Computed values

According to PBEsol+D3, Cu3AgCl4 (I-42m) has a unit cell volume (16 atoms) of 310.6 Å³.

According to GGA-PBEsol, AlLi (P4/mmm) has a unit cell volume of 30.33 Å³, a number of formula units Z of 1 and a volume per atom of 15.16 Å³.